Simulation summary

crystal & symmetry & case & method & E_vac − E_CBM [eV] \\
\hline
Ba2ZrTiO6 & Fm-3m & (100) surface, ending in Ba2O2 over ZrTiO4, from the bulk band edges & HSE06 & 0.3 \\